## PbHgSeTe in P3m1
PET-MAD-S 1.6 (machine-learned potential) results
volume of the unit cell (Z = 1): 149.4 Å³

## AlSe in P63/mmc, #194
rev-vdW-DF2 results
volume of the unit cell (8 atoms): 201.2 Å³

## ZnCd2S3 in C2, #5
Stillinger-Weber (force field) results
volume of the unit cell (24 atoms): 553.9 Å³

## ZnH2SBr2 in Cmc21
r2SCAN+rVV10 results
volume of the unit cell: 537.4 Å³
number of atoms in the cell: 24

## Ti6ZnSn in Pm-3
r2SCAN meta-GGA results
volume of the unit cell (Z = 1): 136.5 Å³
volume per atom: 17.06 Å³

## Ti4Sc5N7 in R-3m, #166
r2SCAN meta-GGA results
volume of the unit cell (hexagonal axes, 48 atoms): 564.5 Å³

## MgAg2SiO4 in I-4
MACE-MPA-0 (machine-learned potential) results
volume of the unit cell (Z = 2): 218.0 Å³
volume per atom: 13.62 Å³

## SbGa3Se4Te2 in Cm
DFT (PBEsol) results
volume of the unit cell: 565.8 Å³
number of atoms in the cell: 20
volume per atom: 28.29 Å³

## Rb2GeO3 in Cmc21, #36
r2SCAN meta-GGA results
volume of the unit cell: 483.1 Å³
number of formula units Z: 4

## GaYSc3N5 in Cm, #8
DFT (PBEsol) results
volume of the unit cell: 231.7 Å³
number of formula units Z: 2
volume per atom: 11.58 Å³

## AlIn4Sb4As in R3m, #160
MACE-MPA-0 (machine-learned potential) results
volume of the unit cell (hexagonal axes, 30 atoms): 1005 Å³

## Mn2LiO4 in C2/m, #12
r2SCAN+U results
volume of the unit cell: 282.0 Å³
number of atoms in the cell: 28

## RuGd2O5 in Pnma, #62
r2SCAN meta-GGA results
volume of the unit cell (32 atoms): 451.8 Å³

## Sc3Si2N3O4 in I-4m2
DFT (PBEsol) results
volume of the unit cell: 225.5 Å³
number of formula units Z: 2

## Mo4S7Se in P3m1, #156
MACE-MPA-0+D3(BJ) (machine-learned potential) results
volume of the unit cell (12 atoms): 216.4 Å³

## GaMg2AgS4 in I-42m, #121
r2SCAN meta-GGA results
volume of the unit cell (16 atoms): 353.8 Å³

## SnGaAlMgAs4 in I-4, #82
DFT (PBEsol) results
volume of the unit cell: 400.0 Å³
number of formula units Z: 2

## face-centered cubic Au
PET-MAD-S 1.6 (machine-learned potential) results
volume of the unit cell (4 atoms): 71.27 Å³
volume per atom: 17.82 Å³

## TaGa in Cmmm
r2SCAN meta-GGA results
volume of the unit cell (4 atoms): 65.40 Å³

## RhCoNi2Ag2 in Cm
r2SCAN meta-GGA results
remark: doubtful: it relaxed to a cell whose proportions differ from the given one's by over 8%
volume of the unit cell (12 atoms): 163.4 Å³
volume per atom: 13.61 Å³

## Re3Os4N in P-6m2
r2SCAN meta-GGA results
volume of the unit cell (Z = 1): 105.0 Å³
volume per atom: 13.13 Å³

## MgCdS2 in P3m1
r2SCAN meta-GGA results
volume of the unit cell: 96.05 Å³
number of formula units Z: 1
volume per atom: 24.01 Å³

## TiNiAl2 in I4/mmm
MEAM (force field) results
remark: doubtful: it relaxed to a cell whose proportions differ from the given one's by over 8%
volume of the unit cell: 120.1 Å³
number of atoms in the cell: 8
volume per atom: 15.02 Å³

## Pb3Y in Pm-3m, #221
rev-vdW-DF2 results
volume of the unit cell (Z = 1): 120.4 Å³
volume per atom: 30.11 Å³